Calculated properties

At the DFT-r2SCAN level, Gd3Si2S8Br [C2/c] shows a C11 of 71.5 GPa, a C12 of 39.5 GPa, a C13 of 32.8 GPa, a C22 of 87.7 GPa, a C23 of 48.7 GPa and a C33 of 111 GPa.